DFT results

## N5 Nb1 Sr2 W1 [Cmc2₁, no. 36], for T = 600 K
DFT (r2SCAN) results
phonon frequency below which 50% of the heat is carried for a grain size of 100 nm: 75 cm⁻¹
phonon frequency below which 90% of the heat is carried for a grain size of 100 nm: 287 cm⁻¹

## O6 Si1 Sr1 Te1 [P312, no. 149], for T = 600 K
DFT (r2SCAN) results
phonon frequency below which 50% of the heat is carried for a grain size of 100 nm: 93 cm⁻¹
phonon frequency below which 90% of the heat is carried for a grain size of 100 nm: 317 cm⁻¹

## ZnBeSe2 [Pmn21], at 300 K
DFT (r2SCAN) results
phonon frequency below which 50% of the heat is carried for a grain size of 100 nm: 79 cm⁻¹
phonon frequency below which 90% of the heat is carried for a grain size of 100 nm: 158 cm⁻¹

## Sr2PbZrO6 [P21/c], at 600 K
DFT (r2SCAN) results
phonon frequency below which 50% of the heat is carried for a grain size of 100 nm: 64 cm⁻¹
phonon frequency below which 90% of the heat is carried for a grain size of 100 nm: 293 cm⁻¹

## chalcopyrite BeGeN₂, for T = 300 K
DFT (r2SCAN) results
phonon frequency below which 50% of the heat is carried for a grain size of 100 nm: 156 cm⁻¹
phonon frequency below which 90% of the heat is carried for a grain size of 100 nm: 445 cm⁻¹

## Na2PdP2O7 [C2/c], at 600 K
DFT (r2SCAN) results
phonon frequency below which 50% of the heat is carried for a grain size of 100 nm: 50 cm⁻¹
phonon frequency below which 90% of the heat is carried for a grain size of 100 nm: 303 cm⁻¹

## Al1 B1 O4 Sn1 [Pnma, no. 62], for T = 300 K
DFT (r2SCAN) results
phonon frequency below which 50% of the heat is carried for a grain size of 100 nm: 77 cm⁻¹
phonon frequency below which 90% of the heat is carried for a grain size of 100 nm: 362 cm⁻¹

## Al1 F1 O4 S1 [C2/c, no. 15], for T = 600 K
DFT (r2SCAN) results
phonon frequency below which 50% of the heat is carried for a grain size of 100 nm: 146 cm⁻¹
phonon frequency below which 90% of the heat is carried for a grain size of 100 nm: 469 cm⁻¹

## K2 Mn2 O15 Si4 Zn4 [Imm2, no. 44], for T = 300 K
r²SCAN+U results
phonon frequency below which 50% of the heat is carried for a grain size of 100 nm: 60 cm⁻¹
phonon frequency below which 90% of the heat is carried for a grain size of 100 nm: 181 cm⁻¹

## BiAsO4 [P21/c], at 300 K
DFT (r2SCAN) results
phonon frequency below which 50% of the heat is carried for a grain size of 100 nm: 56 cm⁻¹
phonon frequency below which 90% of the heat is carried for a grain size of 100 nm: 363 cm⁻¹

## RbSnSe2S [P-1], at 300 K
r²SCAN+rVV10 results
phonon frequency below which 50% of the heat is carried for a grain size of 100 nm: 30 cm⁻¹
phonon frequency below which 90% of the heat is carried for a grain size of 100 nm: 148 cm⁻¹

## Cu1 Lu1 S2 [P3m1, no. 156], for T = 600 K
DFT (r2SCAN) results
phonon frequency below which 50% of the heat is carried for a grain size of 100 nm: 48 cm⁻¹
phonon frequency below which 90% of the heat is carried for a grain size of 100 nm: 90 cm⁻¹